Q: What does DFT-PBEsol give for the Sc₅As₄Se (110) surface (space group No. 87) (6.0 Å film)?
A: The electronic density of states near the Fermi level (within about 0.2 eV) is 0.379 states/eV per atom.

Task: estimate the DFT (LDA) result for BaAgZn₂Ga (space group No. 44) (at 2 GPa).
Answer: electronic density of states near the Fermi level (within about 0.2 eV) 0.505 states/eV per atom

Task: estimate the DFT (LDA) result for Zr₂TaTe₆ (space group No. 12).
Answer: electronic density of states near the Fermi level (within about 0.2 eV) 0.480 states/eV per atom

Q: What does DFT-r2SCAN give for the rubidium (001) surface (space group No. 139) (21.3 Å film)?
A: The electronic density of states near the Fermi level (within about 0.2 eV) is 0.928 states/eV per atom.

Task: estimate the SCAN result for Y₂BiO₂ (space group No. 139).
Answer: electronic density of states near the Fermi level (within about 0.2 eV) 0.115 states/eV per atom

Q: What does r²SCAN+SOC give for SrMgAg2In2 (space group P-3m1) (+1% biaxial strain in the (0001) plane, other dimensions held)?
A: The electronic density of states near the Fermi level (within about 0.2 eV) is 0.398 states/eV per atom and the average in-plane stress (σ_xx + σ_yy)/2 (tensile > 0) is 1.472 GPa.

Task: estimate the mBEEF result for Ti₃Ru₂CoAl₃ (space group No. 189).
Answer: electronic density of states near the Fermi level (within about 0.2 eV) 0.635 states/eV per atom

Q: What does r²SCAN+D3(BJ)-ATM give for the (100) surface of BaZn2Bi2 (space group I4/mmm) (10.0 Å film)?
A: The electronic density of states near the Fermi level (within about 0.2 eV) is 0.208 states/eV per atom.

Task: estimate the DFT-HSE06 result for Ta₂ZnC (space group No. 166).
Answer: electronic density of states near the Fermi level (within about 0.2 eV) 0.184 states/eV per atom, avg. Fermi velocity v_F 4.783 10⁵ m/s, Hill-averaged shear modulus G_H 101.0 GPa, Young's modulus E in the Hill approximation 257.6 GPa, C11 371.7 GPa and C12 148.8 GPa

Task: estimate the DFT-HSE06 result for In₃AlAs₄ (space group No. 10) (on the lattice of In3AlSb4) (remark: doubtful: a control may not isolate what it is meant to, or may not be quite as described).
Answer: electronic density of states near the Fermi level (within about 0.2 eV) 0.386 states/eV per atom

Task: estimate the LAK result for TaRuCo (space group No. 194) (remark: doubtful: the average over energy may be far from the value at the Fermi level itself, and can even change the other way).
Answer: electronic density of states near the Fermi level (within about 0.2 eV) 0.539 states/eV per atom

Q: What does r²SCAN+rVV10 give for NbWS₂Te₂ (space group No. 187) (on the lattice of TiWS2Te2)?
A: The electronic density of states near the Fermi level (within about 0.2 eV) is 0.796 states/eV per atom.